First-principles data

GGA-PBEsol run on Al7P3AsSb3 (Imm2) finished: cell volume V (28 atoms) = 539.1 Å³
PET-OMat-S (machine-learned potential) run on CoIrSrO6 (P312, No. 149) finished: volume of the unit cell = 121.3 Å³, number of formula units Z = 1
r²SCAN run on AlMn4B4 (Immm, No. 71) finished: volume of the conventional unit cell = 164.5 Å³, number of atoms in the cell = 18
HSE run on Cd4Zn2Se2Te3S (P1) finished: volume of the unit cell = 349.9 Å³, number of atoms in the cell = 12
r²SCAN run on PdMoV2 (P4/mmm, No. 123) finished: volume of the unit cell (4 atoms) = 57.13 Å³
HSE run on rubidium hexafluorogermanate (P-3m1, No. 164) finished: unit cell volume = 148.0 Å³, number of atoms in the cell = 9
PET-OMAD-S (machine-learned potential) run on Pb2In6Ba (P4/mmm, No. 123) (remark: doubtful: it relaxed to a cell whose proportions differ from the given one's by over 8%) finished: cell volume = 268.0 Å³, number of formula units Z = 1
PET-MAD-S 1.6 (machine-learned potential) run on Hg4ZnS2Se3 (Imm2, No. 44) finished: unit-cell volume = 535.9 Å³, number of formula units Z = 2
r²SCAN+rVV10 run on Ca2BeB2O6 (C2, No. 5) finished: volume of the unit cell (Z = 2) = 257.6 Å³
HSE run on Mo2ZrN3 (P-6m2, No. 187) finished: unit cell volume = 125.0 Å³, number of atoms in the cell = 12
PET-OMat-S (machine-learned potential) run on In2K2S3Te (C2, No. 5) finished: cell volume = 535.0 Å³, number of atoms in the cell = 16
r²SCAN run on BaLiSb (Pnma, No. 62) finished: cell volume V (12 atoms) = 373.3 Å³
r²SCAN run on Sc4Sr3O9 (R3, No. 146) finished: unit cell volume (hexagonal axes, Z = 3) = 662.9 Å³
r²SCAN run on AlIr2Mn2Ti2Ge (P-4m2, No. 115) finished: conventional cell volume (Z = 1) = 106.8 Å³, volume per atom = 13.35 Å³
r²SCAN+U run on NiDy2KO5 (C2/m, No. 12) finished: unit-cell volume (Z = 4) = 470.2 Å³, volume per atom = 13.06 Å³
TPSS run on NaCl-type scandium monophosphide finished: conventional cell volume = 150.0 Å³, number of formula units Z = 4, volume per atom = 18.74 Å³